r²SCAN+rVV10 predicts that TaSe (space group R-3m) has an average Ta Bader charge of 0.77 e and an average Se Bader charge of -0.77 e.
r²SCAN+rVV10 gives C12H8N4Nd2O14 (space group C2/c) an average Nd Bader charge of 2.37 e, an average C Bader charge of 1.22 e, an average O Bader charge of -1.28 e, an average N Bader charge of -1.32 e and an average H Bader charge of 0.49 e.
r²SCAN+rVV10 gives Sr3GaP3 (space group Cmce) an average Sr Bader charge of 1.44 e, an average Ga Bader charge of 0.66 e and an average P Bader charge of -1.66 e.
r²SCAN gives cementite-type Ni3C an average Ni Bader charge of 0.29 e and an average C Bader charge of -0.88 e.
r²SCAN gives Sr3Pt2Zn9 (space group Immm) an average Sr Bader charge of 1.34 e, an average Pt Bader charge of -1.25 e and an average Zn Bader charge of -0.17 e.
r²SCAN+U+rVV10 predicts that K2MnSnI6 (space group R-3) has an average K Bader charge of 0.85 e, an average Mn Bader charge of 1.22 e, an average Sn Bader charge of 1.00 e and an average I Bader charge of -0.65 e.
r²SCAN gives Co3Rh (space group Pm-3m) an average Co Bader charge of 0.20 e and an average Rh Bader charge of -0.59 e.
r²SCAN predicts that YAu6In2 (space group C2/m) has an average Y Bader charge of 1.81 e, an average Au Bader charge of -0.57 e and an average In Bader charge of 0.79 e.
r²SCAN predicts that YThAl6 (space group P-6m2) has an average Y Bader charge of 1.49 e, an average Th Bader charge of 1.17 e and an average Al Bader charge of -0.44 e.
r²SCAN gives PdAg5Zn6 (space group Immm) an average Pd Bader charge of -0.62 e, an average Ag Bader charge of -0.28 e and an average Zn Bader charge of 0.34 e.
r²SCAN+rVV10 predicts that C19H14FeNO3Re (space group P-1) has an average N Bader charge of -1.30 e, an average H Bader charge of 0.09 e, an average Re Bader charge of 1.29 e, an average Fe Bader charge of 0.84 e, an average C Bader charge of 0.08 e and an average O Bader charge of -1.22 e.
r²SCAN+rVV10 predicts that K2CeI4Br2 (space group C2/m) has an average K Bader charge of 0.87 e, an average Ce Bader charge of 1.91 e, an average I Bader charge of -0.59 e and an average Br Bader charge of -0.64 e.